Computed values

At the HSE06 level, arsenic replacing silicon at the interface between CoSi2(001) and Si(001), with half a layer of cobalt (at a coverage of 1.69 × 10¹⁴ atoms cm⁻²) (remark: a nearly equal site gives another shift; the contact is strongly strained; the reference site may not be converged; an idealized interface; the same calculation in r2SCAN failed its lab check) shows a segregation energy from bulk Si of -0.78 eV, a ΔE_seg (CoSi2 bulk → interface) of -0.78 eV and a dopant energy difference (CoSi2 interior minus Si interior) of 0.00 eV.
At the r²SCAN level, Sc_Mo at the MoSi2(110)/Si(001) interface (at a coverage of 1.12 × 10¹⁴ atoms cm⁻²) (remark: another sort of site lies lower; a nearly equal site gives another shift; an idealized interface; this method failed its lab check) shows a ΔE_seg (MoSi2 bulk → interface) of -1.05 eV and an n-SBH shift relative to the undoped interface of -0.12 eV.
According to r²SCAN, magnesium replacing germanium or silicon at the interface of Si0.5Ge0.5 grown on (001)-oriented germanium (at a coverage of 1.55 × 10¹⁴ atoms cm⁻²) (remark: the alloy is an ordered stand-in) has a segregation energy from bulk Ge of 0.03 eV, a ΔE_seg (Si0.5Ge0.5 bulk → interface) of -0.41 eV and a dopant energy difference (Si0.5Ge0.5 interior minus Ge interior) of 0.44 eV.
At the r²SCAN level, interstitial Cl at the Al0.25Ga0.75As/GaAs(001) interface (at a coverage of 1.56 × 10¹⁴ atoms cm⁻²) shows a ΔE_seg (Al0.25Ga0.75As bulk → interface) of -0.04 eV and a change in the band offsets of Al0.25Ga0.75As relative to GaAs of 0.04 eV.
According to HSE06, carbon substituted for germanium or silicon at the interface between SiO2 and the Si0.75Ge0.25(001) substrate (at a coverage of 1.66 × 10¹⁴ atoms cm⁻²) (remark: an idealized interface; this method failed its lab check) has a ΔE_seg (Si0.75Ge0.25 bulk → interface) of -0.92 eV and a ΔV_dopant (electron energy, SiO2 − Si0.75Ge0.25) of 0.01 eV.
According to r²SCAN, antimony occupying the nitrogen site at the boundary between the AlN layer and the underlying GaN(0001) (at a coverage of 2.85 × 10¹⁴ atoms cm⁻²) has a ΔE_seg (GaN bulk → interface) of 0.00 eV, a ΔE_seg (AlN bulk → interface) of -2.08 eV and a partitioning energy (bulk AlN minus bulk GaN) of 2.08 eV.
At the r²SCAN level, substitutional In on the Ga site at the Pt(311)/GaN(10-10) interface (at a coverage of 2.02 × 10¹⁴ atoms cm⁻²) (remark: an idealized interface; this method failed its lab check on Si and Ge) shows a ΔE_seg (GaN bulk → interface) of -0.80 eV and an n-SBH shift relative to the undoped interface of 0.11 eV.
At the HSE06 level, Sc in place of Ni at the interface of NiSi0.5Ge0.5(010) on Si0.5Ge0.5(001) (1.62×10¹⁴ per cm²) (remark: another sort of site lies lower; a lone dopant may differ; an idealized interface; the same calculation in r2SCAN failed its lab check) shows a ΔE_seg (NiSi0.5Ge0.5 bulk → interface) of -1.55 eV and an n-SBH shift relative to the undoped interface of -0.17 eV.
According to r²SCAN, Mg in place of Si at the interface of GaP on Si(001) (0.84×10¹⁴ per cm²) has a segregation energy from bulk Si of -1.89 eV.
At the r²SCAN level, tellurium occupying germanium or silicon sites at the interface of silicon grown on (001)-oriented Si0.75Ge0.25 (at a coverage of 1.66 × 10¹⁴ atoms cm⁻²) (remark: the alloy is an ordered stand-in) shows a ΔE_seg (Si0.75Ge0.25 bulk → interface) of -0.08 eV, a segregation energy from bulk Si of -0.01 eV and a dopant energy in bulk Si relative to bulk Si0.75Ge0.25 of -0.07 eV.
According to HSE06, W in place of Ti at the interface of TiC(111) on 4H-SiC(000-1) (3.05×10¹⁴ per cm²) (remark: an idealized interface; the same calculation in r2SCAN failed its lab check on Si and Ge) has a ΔE_seg (TiC bulk → interface) of 0.26 eV and an n-SBH shift relative to the undoped interface of 0.17 eV.
At the r²SCAN level, Sb in place of P at the interface of Au(001) on InP(001) (0.72×10¹⁴ per cm²) (remark: an idealized interface; this method failed its lab check on Si and Ge) shows a ΔE_seg (InP bulk → interface) of -0.22 eV and an n-SBH shift relative to the undoped interface of -0.02 eV.
According to r²SCAN, Ga-doped NiGe(010)/Ge(001) interface (Ga on Ge site) (at a coverage of 0.78 × 10¹⁴ atoms cm⁻²) (remark: an idealized interface; this method failed its lab check) has a segregation energy from bulk Ge of -0.49 eV and a ΔE_seg (NiGe bulk → interface) of -0.10 eV.
At the r²SCAN level, the Si0.5Ge0.5/Si(110) heterojunction with H incorporated interstitially at the interface (at a coverage of 0.6 × 10¹⁴ atoms cm⁻²) (remark: the alloy is an ordered stand-in) shows a segregation energy from bulk Si of 0.00 eV and a ΔE_seg (Si0.5Ge0.5 bulk → interface) of -0.01 eV.